ordered Sn₀.₂₅Ge₀.₇₅Pb₂ (space group P3m1) by HISS+SOC -> conventional cell volume (12 atoms) 423.8 Å³
BaAgO2 (space group P4/mmm) by GGA-PBEsol -> unit cell volume (4 atoms) 65.12 Å³
PbHfS3 (space group R3m) by PET-OMat-S (machine-learned potential) -> conventional cell volume (hexagonal axes, Z = 3) 387.1 Å³
cubic GeSe by RPBE -> unit cell volume 187.3 Å³, number of atoms in the cell 8
CoO₂ (space group Cm) by r2SCAN+U+rVV10 -> unit-cell volume 473.3 Å³, number of atoms in the cell 48, volume per atom 9.860 Å³
ZrSnO₄ (space group Cmmm) by r2SCANh -> unit cell volume 148.9 Å³, number of atoms in the cell 12
ScAsS (space group Pnma) by r²SCAN -> unit cell volume (Z = 4) 218.3 Å³, volume per atom 18.19 Å³
Hf₅Ga₂C₃ (space group R3̄m) by r²SCAN -> volume of the conventional unit cell (hexagonal axes) 462.9 Å³, number of atoms in the cell 30
InB₇N₈ (space group Amm2) by rev-vdW-DF2 -> cell volume V 311.9 Å³, number of atoms in the cell 32
MgZrZn (space group P4/nmm) by r²SCAN -> cell volume 117.0 Å³, number of formula units Z 2
MnFe₅Ni₂ (space group P4₂/mmc) by PET-OMat-S (machine-learned potential) -> unit cell volume (Z = 2) 182.5 Å³
CsCl-type MgLi by PET-OMAD-S (machine-learned potential) -> cell volume V 39.60 Å³, number of formula units Z 1
CsRbS (space group P6₃/mmc) by GGA-PBEsol -> unit-cell volume 203.7 Å³, number of atoms in the cell 6
Ta₇NbPb (space group Imm2) by HSE -> unit cell volume 337.0 Å³, number of formula units Z 2, volume per atom 18.72 Å³
Ta2CrMn2Fe (space group C2/m) by r²SCAN (remark: doubtful) -> unit cell volume (12 atoms) 163.9 Å³
TlAl(CO₃)₂ (space group R3̄) by r²SCAN -> unit cell volume (hexagonal axes, Z = 3) 364.2 Å³, volume per atom 12.14 Å³
UZrC₂ (space group R3̄m) by r²SCAN -> unit cell volume (hexagonal axes) 171.7 Å³, number of formula units Z 3
soda niter (NaNO₃) by r2SCAN+rVV10 -> unit-cell volume (hexagonal axes) 355.2 Å³, number of atoms in the cell 30
Ca₃SeC₃ (space group P6̄m2) by LDA -> unit cell volume (7 atoms) 125.3 Å³
Cs2CdGe3Se8 (space group P212121) by r2SCAN+D3 -> volume of the unit cell (Z = 4) 1751 Å³, volume per atom 31.27 Å³
NaCl-type ZnTe by MACE-MPA-0 (machine-learned potential) -> volume of the conventional unit cell (8 atoms) 191.2 Å³
Cs2La2ThTi2O10 (space group I4/mmm) by r²SCAN -> unit cell volume (Z = 2) 550.5 Å³, volume per atom 16.19 Å³
AgCu₂TaS₄ (space group P4̄2m) by r2SCAN+rVV10 -> unit-cell volume 178.2 Å³, number of atoms in the cell 8
kusachiite (Bi₂CuO₄) by r²SCAN -> cell volume 422.2 Å³, number of formula units Z 4, volume per atom 15.08 Å³